Computed values

Compound & Symmetry & Method & WGP ER (λ = 248 nm) [dB] & Wire grid polarizer transmission (248 nm) [%] \\
\hline
Bi2NiO6 & P42/mnm & Meep, on r2SCAN+U with the gap of HSE06 & 18.7 & 50 \\
Ca2PtIrO6 & C2/m & Meep, on r2SCAN with the gap of HSE06 & 17.9 & 54 \\